BaSc2S4 (Cmcm), at 300 K by r2SCAN -> frequency at which the normalised accumulated lattice thermal conductivity for 100 nm crystallites reaches 50% 88 cm⁻¹, frequency at which the normalised accumulated lattice thermal conductivity for 100 nm crystallites reaches 90% 214 cm⁻¹
Ca2ScTaO6 (P21/c, no. 14), at 600 K by r2SCAN -> frequency at which the normalised accumulated lattice thermal conductivity for 100 nm crystallites reaches 50% 82 cm⁻¹, frequency at which the normalised accumulated lattice thermal conductivity for 100 nm crystallites reaches 90% 293 cm⁻¹
BaMgAsF (P4/nmm, no. 129), at 300 K by r2SCAN -> frequency at which the normalised accumulated lattice thermal conductivity for 100 nm crystallites reaches 50% 77 cm⁻¹, frequency at which the normalised accumulated lattice thermal conductivity for 100 nm crystallites reaches 90% 241 cm⁻¹
CrP2S6 (R3, no. 146), at 300 K by r2SCAN+rVV10 -> frequency at which the normalised accumulated lattice thermal conductivity for 100 nm crystallites reaches 50% 68 cm⁻¹, frequency at which the normalised accumulated lattice thermal conductivity for 100 nm crystallites reaches 90% 160 cm⁻¹
ZnGaON (Pmc21, no. 26), at 300 K by r2SCAN -> frequency at which the normalised accumulated lattice thermal conductivity for 100 nm crystallites reaches 50% 109 cm⁻¹, frequency at which the normalised accumulated lattice thermal conductivity for 100 nm crystallites reaches 90% 221 cm⁻¹
CaCu3O4 (Pm-3n), at 600 K by r2SCAN -> frequency at which the normalised accumulated lattice thermal conductivity for 100 nm crystallites reaches 50% 115 cm⁻¹, frequency at which the normalised accumulated lattice thermal conductivity for 100 nm crystallites reaches 90% 307 cm⁻¹
RbSmO2 (R-3m, no. 166), at 300 K by r2SCAN -> frequency at which the normalised accumulated lattice thermal conductivity for 100 nm crystallites reaches 50% 91 cm⁻¹, frequency at which the normalised accumulated lattice thermal conductivity for 100 nm crystallites reaches 90% 178 cm⁻¹
Zn3BeO4 (Pmn21, no. 31), at 600 K by r2SCAN -> frequency at which the normalised accumulated lattice thermal conductivity for 100 nm crystallites reaches 50% 84 cm⁻¹, frequency at which the normalised accumulated lattice thermal conductivity for 100 nm crystallites reaches 90% 170 cm⁻¹
HgBeS2 (Pna21, no. 33), at 300 K by r2SCAN -> frequency at which the normalised accumulated lattice thermal conductivity for 100 nm crystallites reaches 50% 58 cm⁻¹, frequency at which the normalised accumulated lattice thermal conductivity for 100 nm crystallites reaches 90% 232 cm⁻¹
KCaBe2(BO3)2F (P-31c, no. 163), at 300 K by r2SCAN -> frequency at which the normalised accumulated lattice thermal conductivity for 100 nm crystallites reaches 50% 116 cm⁻¹, frequency at which the normalised accumulated lattice thermal conductivity for 100 nm crystallites reaches 90% 551 cm⁻¹
BaCuScTe2Se (Cmcm, no. 63), at 300 K by r2SCAN+rVV10 -> frequency at which the normalised accumulated lattice thermal conductivity for 100 nm crystallites reaches 50% 49 cm⁻¹, frequency at which the normalised accumulated lattice thermal conductivity for 100 nm crystallites reaches 90% 130 cm⁻¹
rock-salt PbTe, at 300 K by r2SCAN+rVV10 -> frequency at which the normalised accumulated lattice thermal conductivity for 100 nm crystallites reaches 50% 45 cm⁻¹, frequency at which the normalised accumulated lattice thermal conductivity for 100 nm crystallites reaches 90% 87 cm⁻¹